Computed values

DFT (PBEsol) predicts that Fe2Pt3Ni intermetallic (P4/mmm) has a cell volume V of 79.33 Å³, a number of atoms in the cell of 6 and a volume per atom of 13.22 Å³.
vdW-DF-cx gives TiMnIr2Br12 (titanium manganese iridium bromide) (C2) a cell volume (Z = 2) of 853.4 Å³ and a volume per atom of 26.67 Å³.
r²SCAN+rVV10 gives Ag2CdO(CO3) (Pmn2_1) a unit cell volume (16 atoms) of 222.9 Å³ and a volume per atom of 13.93 Å³.
DFT (PBE) gives TiSiO4 (R-3m) a volume of the conventional unit cell (hexagonal axes, Z = 6) of 740.9 Å³.
DFT-LDA gives Zr2CrFe3 intermetallic (R-3m) (remark: not the ground state; doubtful: it relaxed to a cell whose proportions differ from the given one's by over 8%) a unit cell volume (hexagonal axes, 18 atoms) of 237.7 Å³.
HSE06 hybrid DFT predicts that TiAu2Cu (P4/mmm) has a unit-cell volume (4 atoms) of 63.49 Å³ and a volume per atom of 15.87 Å³.
r²SCAN+rVV10 gives Cu2CdBr4 (copper cadmium bromide) (I-42m) a unit cell volume (14 atoms) of 364.1 Å³.
r2SCAN meta-GGA gives TaVO5 (Pnma) a unit cell volume (Z = 4) of 460.3 Å³.